Computed values

## Rb2NaAsBr2Cl4 (space group I4/mmm)
MS-B86bl results
formation energy: -1.34 eV per atom

## Pd12CuAu6 (space group R-3)
DFT-r2SCAN results
mean Bader basin volume (Pd): 15.2 Å³
mean Bader basin volume (Cu): 11.6 Å³
mean Bader basin volume (Au): 17.0 Å³

## ordered W0.75Mo0.25Se0.5S1.5 (space group P-6m2)
r2SCAN+rVV10 shifted to the HSE06 gap results
calculated onset above band gap: 0.91 eV

## Y3CuGeSe7 (space group P63)
HSE06 with spin–orbit coupling results
undoped conductivity over relaxation time (a, 900 K): 2.5e-05 ×10¹⁸ per Ω m s
undoped conductivity over relaxation time (c, 900 K): 4e-05 ×10¹⁸ per Ω m s

## Ga2SnSe4(010) surface (space group Cccm), outermost layer a half layer of Sn, subsurface Se
r2SCAN+rVV10 results
surface energy: 0.26 J/m²

## interface of LaScO3 with LaIn0.75Al0.25O3 grown on LaIn0.75Al0.25O3(001)
a dielectric-dependent hybrid with spin–orbit coupling results
remark: this method failed a lab check: barrier for electrons
electron barrier from the first layer into the second: -0.711 eV

## Rb3SbS3 (space group P213)
r2SCAN+rVV10 and r2SCAN results
remark: signs depend on the cell's orientation
piezoelectric stress coefficient (e14): 0.04 C/m²

## NaScAs2O7 (space group C2)
DFT-r2SCAN results
energy above hull: 0.0 meV/atom
cohesive energy: 4.91 eV/atom
density: 3.81 g/cm³

## Ca2Ag4Al3 (space group Cmce)
DFT-r2SCAN results
mean Bader basin volume (Ca): 14.3 Å³
mean Bader basin volume (Ag): 26.7 Å³
mean Bader basin volume (Al): 15.3 Å³

## ZnBeO2(102) surface (space group I-42d), outermost layer O, subsurface Zn2Be2O2, from the bulk band edges
DFT-r2SCAN results
surface ionization energy: 6.70 eV

## Rb2SnTe5(100) surface (space group I4/mcm), outermost layer 2 Te, subsurface Rb2SnTe, from the bulk band edges
r2SCAN+rVV10 results
surface ionization energy: 5.00 eV

## CaLaON (space group P4/mmm)
r2SCAN with spin–orbit coupling results
remark: The undoped crystal's own electrons and holes change the coefficient by 10 μV/K or more up to 10¹⁹ per cm³ at 600 K and up to 10²⁰ at 900 K, and the second set's often at heavier doping and lower temperature too. Those values, of which some even have their sign reversed, hang on the gap, and on giving electrons and holes the same relaxation time. r2SCAN usually makes a gap too narrow. HSE06 gives these bands a gap of 0.90 eV
undoped Seebeck coefficient with scattering by density of states (300 K): -277 μV/K
undoped Seebeck coefficient with scattering by density of states (600 K): -205 μV/K
undoped Seebeck coefficient with scattering by density of states (900 K): -166 μV/K